Computed values

## Al₃NbTi₂ (space group P-3m1)
GGA-PBEsol results
unit cell volume (Z = 1): 96.31 Å³

## InZnMg (space group P-62m)
r2SCAN-L results
unit cell volume (Z = 3): 181.5 Å³

## AuAgCs₆S₂ (space group P-6m2)
AM05 results
unit cell volume: 528.5 Å³
number of formula units Z: 1

## ZnSc₃O (space group Pm-3m)
HSEsol results
unit cell volume: 80.17 Å³
number of formula units Z: 1

## Sn₂ZrHfS₈ (space group I-4m2)
LDA results
unit cell volume (24 atoms): 546.7 Å³

## Co2GaF7 (space group C2221)
r2SCAN+U results
unit cell volume (Z = 4): 457.6 Å³

## Ti₅Se₂S₂ (space group C2/m)
r²SCAN results
unit cell volume: 311.0 Å³
number of formula units Z: 2

## NiCoSi₄ (space group R-3m)
PET-OMAD-S (machine-learned potential) results
unit cell volume (hexagonal axes, Z = 3): 228.0 Å³
volume per atom: 12.67 Å³